{"compound": "high-temperature BaSiO₃", "system": "interstitial iron", "method": "r2SCAN", "Fe binding energy (one added atom) [eV]": -4.34, "relaxation volume of one Fe interstitial [Å^3]": 22.4, "Δμ_tot of the cell upon incorporation of a single Fe atom [μB]": 2}
{"compound": "delta′-NbN", "system": "interstitial iron", "method": "r2SCAN", "Fe binding energy (one added atom) [eV]": -7.35, "relaxation volume of one Fe interstitial [Å^3]": 16.4, "Δμ_tot of the cell upon incorporation of a single Fe atom [μB]": 0.00}